orthorhombic Al4B3P7 (Imm2) | HSE06 | theoretical band gap Eg 1.47 eV
AgCO2 (P21/c) | HSE06 | ε∞ 3.45 | optical index n 1.86 | birefringence 0.213 | reflectivity below the band gap 0.090 | clamped-ion polarisability 5.22 Å³ per formula unit
MnRhZn (Cm) | r2SCAN | bulk modulus 149 GPa
tetragonal Zr2FeIr3Si4 (P-4m2), Mössbauer signal from 193Ir nuclei | r2SCAN | average isomer shift relative to Ir metal 1.14 mm/s